[DFT (r2SCAN)] Y2Ir2In3 (space group C2/m): interband ε2 (0.5 eV) = 37, interband ε2 (0.75 eV) = 33, interband ε2 (1 eV) = 33, interband ε2 (1.25 eV) = 30, interband ε2 (1.5 eV) = 17, interband ε2 (2 eV) = 13